{"compound": "Ca₂Cu₃O₅", "space_group": "Cmmm", "method": "r2SCAN meta-GGA", "volume of the unit cell (20 atoms) [Å³]": 234.4, "volume per atom [Å³]": 11.72}